## walstromite (BaCa$_{2}$Si$_{3}$O$_{9}$), N$_\text{O}$ defect, site 2i at 0.14 0.86 0.35
DD-RSH-CAM results
transition level above valence band (0/-1): 3.76 eV
transition level below conduction band (0/-1): 4.93 eV

## Li6CuCl8 (I4/mmm)
r²SCAN results
electron effective mass: 5.70 electron masses